DFT results

## AuIn3Te5 (C222)
r2SCAN+rVV10 results
formation energy per atom: -0.3 eV/atom

## monoclinic Sc2GeO5 (C2/c)
HSE06 results
calculated band gap: 6.2 eV

## monoclinic AgMnInTe3 (Cm)
r2SCAN+rVV10 and PBEsol+U results
elastic stiffness constant C11: 65.5 GPa
elastic stiffness constant C12: 30.1 GPa
elastic stiffness constant C13: 33.6 GPa
elastic stiffness constant C22: 62.8 GPa
elastic stiffness constant C23: 36.6 GPa
elastic stiffness constant C33: 61.1 GPa

## triclinic Ag2PbInF8 (P-1)
r2SCAN results
Vzz(Ag): -8.77 ×10²¹ V/m²
ηQ(Ag): 0.95
Vzz(Pb): 9.51 ×10²¹ V/m²
ηQ(Pb): 0.36
Vzz(In): 11.9 ×10²¹ V/m²
ηQ(In): 0.22

## monoclinic Fe2Rh6Ir (C2/m)
r2SCAN results
size of the spin moment per iron atom with spin-orbit interaction included: 3.27 Bohr magnetons

## monoclinic Ag2MgF8 (P21/c), (011) face, terminated by F over F (out of AgF), Ag (out of AgF), F and F, from the bulk band edges
HSE06 results
E_vac − E_VBM: 11.1 eV

## orthorhombic BaCe2ZnP4 (Cmcm)
r2SCAN+rVV10 results
distance to the convex hull: 45 meV atom⁻¹
E_coh per atom: 4.63 eV/atom
mass density: 5.08 g/cm^3

## tetragonal La2Pd4ZnGa3 (P-4m2)
r2SCAN results
wavelength of the reflectance dip: 420 nm
reflectance at the dip: 37 %

## trigonal Zn23TiSe24 (P3m1), (11-20) face
r2SCAN results
remark: on the Zn11TiSe12 side of (11−20), next to Ti
energy barrier for dissociating gaseous CH4 on the surface (r²SCAN): 0.86 eV
ΔE‡_diss(CH4*, r²SCAN): 1.22 eV
r2SCAN transition-state energy for CH4 dissociation: 0.86 eV
r2SCAN energy of CH4 fragments coadsorbed on neighboring sites: 0.33 eV

## rhombohedral VSe2 (R3m)
HSE06+D3(BJ) results
calculated band gap: 0.6 eV

## monoclinic Sr5SnSe6 (C2/m), valence-band holes
HSE06 + spin-orbit coupling results
maximum PF/τ at 300 K: 13 ×10¹⁰ W/(m K² s)
maximum PF/τ at 600 K: 16 ×10¹⁰ W/(m K² s)
maximum PF/τ at 900 K: 15 ×10¹⁰ W/(m K² s)

## LiBeAs (P-6m2)
PBEsol results
wavenumber of the lowest-lying optical phonon at the Brillouin zone centre (negative if imaginary): -261.4 cm⁻¹

## Tm2Ge2O7 (P41212)
r2SCAN results
remark: 4f levels left out
distance to the convex hull: 19 meV atom⁻¹
mass density: 7.13 g/cm^3

## monoclinic Hf6Zr30C36N (Pm), spin polarization neglected
r2SCAN results
formation energy per atom: -1.0 eV/atom

## triclinic C14H13AgBF4N5 (P-1), (001) face, terminated by H (out of CH) over H (out of AgH), Ag (out of AgH), C (out of CH) and C, from the bulk band edges
HSE06 results
E_vac − E_VBM: 5.8 eV

## hexagonal Sc2MgN (P63/mmc)
r2SCAN results
shortest Sc–N bond length: 2.22 angstrom
shortest Mg–Mg bond length: 3.22 angstrom